Calculated properties

Cu2MnSiSe4 [I-42m] by AK13 (remark: other calculations of this phase find no net moment) => total magnetic moment per formula unit 5.00 μB
Cu1 Fe1 Mn4 O8 [F-43m] by PBE (remark: not the ground state) => total magnetic moment per formula unit 13.00 μB
In1 Zn1 Zr1 [P63/mmc] by r2SCAN => total magnetic moment per formula unit 0.00 μB
La4 N10 Ti4 Y1 [I4/mmm] by r2SCAN => total magnetic moment per formula unit 0.00 μB
As3 Cs1 K1 Ni3 [Amm2] by r²SCAN+rVV10 => total magnetic moment per formula unit 0.00 μB
Ag2 Ga6 Sr3 Zn4 [I4/mmm] by PBEsol => total magnetic moment per formula unit 0.00 μB
Co2 H2 Li1 [P-3m1] by PBEsol (remark: the magnetic order is undecided) => total magnetic moment per formula unit 0.00 μB
F1 N1 Sc2 [R-3m] by r2SCAN => total magnetic moment per formula unit 0.00 μB